HSE06 + spin-orbit coupling gives Hg0.3125Zn0.5Mg0.1875Se/Cd0.125Mg0.875Se on InP(110) a CBO (second layer relative to the first layer) of 1.004 eV, a VBO (first layer relative to the second layer) of 0.695 eV, a computed band gap of the first layer of 1.456 eV and a computed band gap of the second layer of 3.155 eV.
HSE06 + spin-orbit coupling predicts that GaAs0.125Sb0.875/ZnTe on GaSb(110) (remark: this method failed a lab check: barrier for electrons) has a CBO (second layer relative to the first layer) of 0.805 eV.